Calculated properties

Sr10Ge6F (space group I-42m)
functional: r2SCAN meta-GGA
minimum Sr–F interatomic distance: 2.50 angstrom
closest Ge–Ge contact distance: 2.57 angstrom
minimum Sr–Ge interatomic distance: 3.27 angstrom

Ge6Si5C3 (space group Cm, #8), point defect N_C (next to 4 Ge), 1 out of 6
functional: DFT-LDA
remark: doubtful: it includes the strain energy of another functional's geometry
substitutional energy: -1.0 eV

Mg6SiO8 (space group Fm-3m), neutral O vacancy (6-fold site), 60-atom cell, from the pure elements
functional: DFT (PBEsol)
E_f: 6.9 eV

CuIn3Sb2Te2 (space group P-4m2)
functional: HSE06 hybrid DFT
volume per atom: 33 Å3/atom